DFT-PBE run on B1 potassium fluoride finished: unit cell volume (Z = 4) = 158.6 Å³
r²SCAN+U run on CrCuNi2O6 [P1] finished: unit cell volume (Z = 8) = 849.6 Å³